Computed values

formula  space group  case  functional  average outward movement of the atoms coordinating the defect site [Å]  largest host-atom relaxation distance [Å]
In2Ga2P3As  Pm  neutral Ga antisite on the As site (Ga(As)) (next to 3 Ga and 1 In), simulation box of 32 atoms  r²SCAN  0.012  0.065